Computed values

r²SCAN+rVV10 predicts that Mg<sub>2</sub>Al<sub>2</sub>Te<sub>2</sub>S<sub>3</sub> (No. 5) has a conventional cell volume of 471.2 Å³, a number of atoms in the cell of 18 and a volume per atom of 26.18 Å³.

PBEsol predicts that MgPt<sub>4</sub>Pd<sub>4</sub> (No. 139) has a conventional cell volume (18 atoms) of 266.1 Å³.

PBEsol predicts that TiO<sub>2</sub>-II has a conventional cell volume (Z = 4) of 122.0 Å³ and a volume per atom of 10.17 Å³.

PET-OMat-S (machine-learned potential) predicts that Sr<sub>3</sub>TiFe<sub>2</sub>O<sub>9</sub> (No. 123) has a conventional cell volume of 180.4 Å³ and a number of formula units Z of 1.

LC-ωPBE gives Hf<sub>2</sub>RuNiBi<sub>2</sub> (No. 122) a conventional cell volume of 479.8 Å³ and a number of atoms in the cell of 24.

r2SCAN gives Ti<sub>2</sub>Co<sub>2</sub>Pd<sub>2</sub>GaAl (No. 115) a conventional cell volume of 111.0 Å³ and a number of formula units Z of 1.

PET-OMat-S (machine-learned potential) predicts that TaCr<sub>5</sub>N<sub>6</sub> (No. 187) has a conventional cell volume of 103.3 Å³ and a number of formula units Z of 1.

rigid-ion Morse (force field) gives Ge<sub>3</sub>SiO<sub>8</sub> (No. 148) a conventional cell volume (hexagonal axes) of 313.1 Å³ and a number of formula units Z of 3.

PBEsol predicts that NaBiTe<sub>2</sub> (No. 166) has a conventional cell volume (hexagonal axes) of 384.6 Å³, a number of atoms in the cell of 12 and a volume per atom of 32.05 Å³.

vdW-DF3-opt2 gives Pd<sub>2</sub>AuIn<sub>4</sub> (No. 12) a conventional cell volume of 303.3 Å³ and a number of atoms in the cell of 14.

HSE03 gives YNi<sub>2</sub>Mg<sub>3</sub> (No. 191) a conventional cell volume of 111.9 Å³, a number of atoms in the cell of 6 and a volume per atom of 18.65 Å³.

r2SCAN gives CaCo<sub>2</sub>SiP (No. 107) a conventional cell volume (Z = 2) of 141.5 Å³.

vdW-DF3-opt1 gives LaAg<sub>2</sub>GeSb (No. 129) a conventional cell volume of 227.6 Å³ and a number of atoms in the cell of 10.

r²SCANh predicts that palmierite-type Ba<sub>3</sub>Nb<sub>2</sub>O<sub>8</sub> (No. 166) has a conventional cell volume (hexagonal axes) of 677.0 Å³ and a number of atoms in the cell of 39.

PBE+D3(BJ) predicts that Al<sub>2</sub>B<sub>2</sub>N<sub>3</sub>P (No. 156) has a conventional cell volume of 90.66 Å³, a number of atoms in the cell of 8 and a volume per atom of 11.33 Å³.

MACE-MPA-0 (machine-learned potential) gives Y2RuSi (Amm2) a conventional cell volume of 176.4 Å³ and a number of atoms in the cell of 8.

HSE06 gives Eu<sub>4</sub>WO<sub>7</sub> (No. 4) a conventional cell volume of 370.8 Å³ and a number of atoms in the cell of 24.

BEEF-vdW predicts that Bi<sub>2</sub>Sb<sub>4</sub>O<sub>8</sub>S (No. 2) has a conventional cell volume (Z = 1) of 316.7 Å³.

r2SCAN gives Sr<sub>2</sub>Ta<sub>2</sub>O<sub>7</sub> (No. 12) a conventional cell volume of 392.1 Å³, a number of formula units Z of 2 and a volume per atom of 17.82 Å³.

PBEsol gives In (I4/mmm) a conventional cell volume (2 atoms) of 51.19 Å³ and a volume per atom of 25.60 Å³.

PBE0 gives Cd<sub>2</sub>AlNO<sub>2</sub> (No. 36) a conventional cell volume of 333.6 Å³ and a number of formula units Z of 4.

r²SCAN+rVV10 predicts that Y<sub>2</sub>GeTe<sub>4</sub> (No. 123) has a conventional cell volume of 228.0 Å³ and a number of atoms in the cell of 7.

r2SCAN predicts that LuMoN<sub>3</sub> (No. 40) has a conventional cell volume (Z = 4) of 280.1 Å³.

PBE predicts that CdTaSbO<sub>6</sub> (No. 216) has a conventional cell volume of 495.8 Å³ and a number of atoms in the cell of 36.

r2SCAN predicts that MgCoAl4 (Cmcm) has a conventional cell volume of 384.7 Å³ and a number of formula units Z of 4.

PBEsol predicts that MgZrZn (No. 129) has a conventional cell volume of 114.8 Å³, a number of formula units Z of 2 and a volume per atom of 19.13 Å³.

SCAN+rVV10 gives ZrNbGa4 (F-43m) a conventional cell volume of 380.6 Å³, a number of formula units Z of 4 and a volume per atom of 15.86 Å³.

r2SCAN gives ScNbGaC (No. 186) a conventional cell volume (8 atoms) of 123.4 Å³.

PBEsol gives Ag<sub>2</sub>CdGeSe<sub>2</sub>Te<sub>2</sub> (No. 42) a conventional cell volume of 908.0 Å³, a number of atoms in the cell of 32 and a volume per atom of 28.37 Å³.

r2SCAN predicts that MgMo<sub>2</sub>O<sub>7</sub> (No. 205) has a conventional cell volume of 712.8 Å³, a number of atoms in the cell of 40 and a volume per atom of 17.82 Å³.

r2SCAN predicts that BaTiO<sub>3</sub> (No. 87) has a conventional cell volume of 610.5 Å³, a number of atoms in the cell of 40 and a volume per atom of 15.26 Å³.

r²SCAN+rVV10 predicts that Ta<sub>3</sub>Se<sub>2</sub> (No. 139) has a conventional cell volume (10 atoms) of 192.6 Å³ and a volume per atom of 19.26 Å³.